DFT results

Within r2SCAN+U+rVV10, Rb₃KCr₂Cl₉ in P3̄m1 is found to have a mean electron mass of 1.60 m_e.

Within r2SCAN+SOC, p-type conduction in CsB₉H₁₄ in P1̄ (remark: The holes are so heavy that they may hop rather than move in bands, which the calculation assumes) is found to have a Seebeck coefficient at 300 K (doping 1e+18 per cm³) of 749 μV/K, a Seebeck coefficient at 300 K (doping 1e+19 per cm³) of 550 μV/K, a Seebeck coefficient at 300 K (doping 1e+20 per cm³) of 352 μV/K and a Seebeck coefficient at 300 K (doping 1e+21 per cm³) of 153 μV/K.

TlAuO2 in R-3m was studied in PBEsol, where its density equals 11.10 g/cm³, its energy above competing phases equals 81 meV/atom and its states at Fermi level equals 0.39 per eV per atom.

Within HSE06, Ga(N) in Ga₇BN₈ in Cm (on the 4b lattice site at 0.08, 0.28, 0.53) (remark: further charges may be stable) is found to have an emission width at 300 K (hole capture at charge +1) of 0.56 eV.

LaPtGe(101) surface in I4₁md was studied in r2SCAN, where its surface energy equals 1.24 J/m2.

TaSbO4 in Pnna was studied in r2SCAN, where its nearest neighbours (Ta–O) equals 1.89 Å and its nearest neighbours (Sb–O) equals 2.02 Å.

Within HSE06, Sn₅As₄S in I4/mmm is found to have a calculated band gap with spin-orbit coupling of 0.00 eV.

LaPt2SnSi in P4/nmm was studied in r2SCAN, where its wavelength (dip in reflectance) equals 410 nm and its reflectance (dip in reflectance) equals 35 %.